DFT results

Q: What does r²SCAN give for MgNb2O6 in C2/m, No. 12?
A: The hole effective mass (harmonic mean over directions) is 2.386 m_e and the total energy with respect to the Pbcn structure is 72.65 meV atom⁻¹.

Task: estimate the PBEsol+D3 result for C6H6Te6 in P21/c (remark: doubtful).
Answer: hole effective mass (harmonic mean over directions) 1.254 m_e